Within DFT-r2SCAN, Mg2PtZn3 (space group R-3m, #166) is found to have a colour CIELAB (L*) of 84, a colour CIELAB (a*) of 3, a colour CIELAB (b*) of 2 and a colour CIELAB (C*) of 4.
Fe2In2O7 (space group Fd-3m, #227) was studied in r²SCAN+U, where its colour CIELAB (L*) equals 53, its colour CIELAB (a*) equals 2, its colour CIELAB (b*) equals -9 and its colour CIELAB (C*) equals 10.
Within DFT-r2SCAN, CoRhAs (space group F-43m, #216) is found to have a colour CIELAB (L*) of 81, a colour CIELAB (a*) of 2, a colour CIELAB (b*) of 7 and a colour CIELAB (C*) of 7.
Zr3TaN2 (space group Cmcm, #63) was studied in DFT-r2SCAN, where its colour CIELAB (L*) equals 74, its colour CIELAB (a*) equals -3, its colour CIELAB (b*) equals -2 and its colour CIELAB (C*) equals 3.
Within DFT-r2SCAN, NbGaAl (space group Cmcm, #63) is found to have a colour CIELAB (L*) of 74, a colour CIELAB (a*) of 1, a colour CIELAB (b*) of 2 and a colour CIELAB (C*) of 2.
Within DFT-r2SCAN, Zr3Ni2RuGa3 (space group P-62m, #189) is found to have a colour CIELAB (L*) of 77, a colour CIELAB (a*) of -2, a colour CIELAB (b*) of -3 and a colour CIELAB (C*) of 3.
Mn2CoZnN (space group P4/mmm, #123) was studied in DFT-r2SCAN, where its colour CIELAB (L*) equals 73, its colour CIELAB (a*) equals 1, its colour CIELAB (b*) equals 6 and its colour CIELAB (C*) equals 6.
MgMn2Pd5 (space group I4/mmm, #139) was studied in DFT-r2SCAN, where its colour CIELAB (L*) equals 83, its colour CIELAB (a*) equals 0.00, its colour CIELAB (b*) equals 0.00 and its colour CIELAB (C*) equals 1.
SrPd2Ga5 (space group Immm, #71) was studied in DFT-r2SCAN, where its colour CIELAB (L*) equals 86, its colour CIELAB (a*) equals -2, its colour CIELAB (b*) equals 4 and its colour CIELAB (C*) equals 4.
Within DFT-r2SCAN, PdAuGa2 (space group P21/m, #11) is found to have a colour CIELAB (L*) of 86, a colour CIELAB (a*) of -2, a colour CIELAB (b*) of 6 and a colour CIELAB (C*) of 6.
Ta3GeC (space group Cmcm) was studied in DFT-r2SCAN, where its colour CIELAB (L*) equals 77, its colour CIELAB (a*) equals 3, its colour CIELAB (b*) equals 3 and its colour CIELAB (C*) equals 4.
Within DFT-r2SCAN, Ta7Mo (space group C2/m, #12) is found to have a colour CIELAB (L*) of 73, a colour CIELAB (a*) of 2, a colour CIELAB (b*) of -2 and a colour CIELAB (C*) of 3.
Mg2ZrPd8 (space group C2/m, #12) was studied in DFT-r2SCAN, where its colour CIELAB (L*) equals 80, its colour CIELAB (a*) equals 1, its colour CIELAB (b*) equals -1 and its colour CIELAB (C*) equals 2.
Zr6NbZn (space group Fmmm, #69) was studied in DFT-r2SCAN, where its colour CIELAB (L*) equals 82, its colour CIELAB (a*) equals 1, its colour CIELAB (b*) equals 3 and its colour CIELAB (C*) equals 3.
WMoRh2 (space group Pmm2, #25) was studied in DFT-r2SCAN, where its colour CIELAB (L*) equals 81, its colour CIELAB (a*) equals 0.00, its colour CIELAB (b*) equals -3 and its colour CIELAB (C*) equals 3.
ScIn (space group P4/mmm, #123) was studied in DFT-r2SCAN, where its colour CIELAB (L*) equals 75, its colour CIELAB (a*) equals -1, its colour CIELAB (b*) equals -2 and its colour CIELAB (C*) equals 2.
KMo3S3 (space group P63/m, #176) was studied in r²SCAN+rVV10, where its colour CIELAB (L*) equals 67, its colour CIELAB (a*) equals 0.00, its colour CIELAB (b*) equals -9 and its colour CIELAB (C*) equals 9.
FeCu2Zn (space group P4mm, #99) was studied in DFT-r2SCAN, where its colour CIELAB (L*) equals 78, its colour CIELAB (a*) equals 5, its colour CIELAB (b*) equals 5 and its colour CIELAB (C*) equals 7.
Pa7Tl (space group Fm-3m, #225) was studied in DFT-r2SCAN, where its colour CIELAB (L*) equals 87, its colour CIELAB (a*) equals -2, its colour CIELAB (b*) equals 3 and its colour CIELAB (C*) equals 4.
Within r²SCAN+rVV10, Sr2AgBi (space group P4/mmm, #123) is found to have a colour CIELAB (L*) of 72, a colour CIELAB (a*) of -1, a colour CIELAB (b*) of 1 and a colour CIELAB (C*) of 1.
Within DFT-r2SCAN, Au3In2Si (space group Cmcm, #63) is found to have a colour CIELAB (L*) of 89, a colour CIELAB (a*) of -1, a colour CIELAB (b*) of 1 and a colour CIELAB (C*) of 1.
Within DFT-r2SCAN, Ca3Cu8Ga3 (space group C2/m, #12) is found to have a colour CIELAB (L*) of 84, a colour CIELAB (a*) of 0.00, a colour CIELAB (b*) of 6 and a colour CIELAB (C*) of 6.
Pt5Cu (space group C2/m, #12) was studied in DFT-r2SCAN, where its colour CIELAB (L*) equals 89, its colour CIELAB (a*) equals 1, its colour CIELAB (b*) equals 4 and its colour CIELAB (C*) equals 4.
Within DFT-r2SCAN, La2Ir3PdGa4 (space group P-4m2) is found to have a colour CIELAB (L*) of 78, a colour CIELAB (a*) of -4, a colour CIELAB (b*) of -1 and a colour CIELAB (C*) of 4.
Within DFT-r2SCAN, Ba4PtAg2 (space group C2/m, #12) is found to have a colour CIELAB (L*) of 77, a colour CIELAB (a*) of -2, a colour CIELAB (b*) of 9 and a colour CIELAB (C*) of 9.